DFT results

Hf2VS3Se3 (space group P3m1) was studied in r2SCAN+rVV10, where its maximum spin magnetic moment on a single atom equals 1.403 μ_B.
Within r2SCAN+U, CuO (space group Pbam) is found to have a computed direct gap Eg^dir of 1.04 eV.